Bi2ScAlO6 (R3) by DFT (PBEsol) (remark: without LO-TO splitting) → highest Γ-point phonon frequency 692 cm-1
Nb12WSn3 (No. 47) by DFT (r2SCAN) → density of states at the Fermi energy 0.84 per eV per atom
AlTi4N3 MAX phase, spin-orbit: if heavy by DFT (r2SCAN) → electrical resistivity of a square nanowire 8 nm wide at 300 K (r2SCAN, with any SOC correction) 99.8 uOhm cm
Sc2Ti2CSb2 (No. 139) by DFT (r2SCAN) → 5s orbital population per Sb atom (occupied states) 1.6, occupied Sb 5s band centre relative to EF -10.28 eV, 5p orbital population per Sb atom (occupied states) 3.9, occupied Sb 5p band centre relative to EF -3.56 eV
bixbyite In2O3 (Ia-3), C on O's site next to interstitial H by DFT (r2SCAN) (remark: the host may rearrange around C_O–H_i(+3)) → metastable ε(4+/3+) − Ev 0.61 eV, metastable ε(3+/2+) − Ev 1.34 eV
LiTl2SbS4 (No. 82) by r²SCAN+rVV10 → me* (DOS) 1.9 m₀, Nc at 300 K 6.8e+19 cm^-3, energy difference between the first and second conduction bands 0.98 eV, hole effective mass mp* 0.77 m₀, mdh* 1.1 m₀, effective valence band density of states (300 K) 3.1e+19 cm^-3
V2In (No. 139), biaxially strained by -3% in the (001) plane by DFT (LDA) → computed electronic band gap 0.00 eV
Ti4ZnAl11 (P4mm) by DFT (r2SCAN) → volume per atom 15.5 Å³ per atom
h-BN (P63/mmc), K on B's site, in the growth that favours it most by r²SCAN+rVV10 with HSE06 band edges → defect formation energy ΔHD,q (q = +1, EF = EV) 6.48 eV, defect formation energy ΔHD,q (q = 0, EF = EV) 6.99 eV, defect formation energy ΔHD,q (q = -1, EF = EV) 9.37 eV, defect formation energy ΔHD,q (q = -2, EF = EV) 13.20 eV
CsBiSiS4 (No. 14) by hybrid DFT (HSE06) → computed minimum direct band gap 3.26 eV, computed Eg (with SOC) 2.64 eV, computed minimum direct band gap with spin-orbit coupling 2.72 eV
urea phase I (CH4ON2) by r²SCAN with spin–orbit coupling → VB spin splitting 0.00 meV, spin splitting of the conduction band 0.00 meV
Ba2YAg5Se6 (No. 12), temperature: 300 K by r²SCAN+rVV10 → lattice thermal conductivity along the a axis 0.55 W/m-K, LTC along the b-axis 0.65 W/m-K, κ_lat (c axis) 0.53 W/m-K